| Compound | Symmetry | Method | Plasma frequency [eV] | Rms Fermi velocity [×10⁵ m/s] | Resistivity times mean free path [×10⁻¹⁶ Ω m²] | Lowest plasma frequency [eV] | Highest plasma frequency [eV] | Resistivity times mean free path along best axis [×10⁻¹⁶ Ω m²] |
|---|---|---|---|---|---|---|---|---|
| Sc4AuZnGa2 | R-3m | r2SCAN | 3.36 | 3.77 | 17.9 | 3.20 | 3.44 | 17.3 |
| NdNi2Sb2 | I4/mmm | r2SCAN | 4.33 | 6.44 | 17.3 | 4.16 | 4.65 | 15.1 |
| SrCoAl4 | Pmma | r2SCAN | 3.59 | 5.08 | 20.5 | 3.08 | 3.95 | 17.4 |
| Ba4AuSn | C2/c | r2SCAN | 1.34 | 2.10 | 66.1 | 0.84 | 1.69 | 46.0 |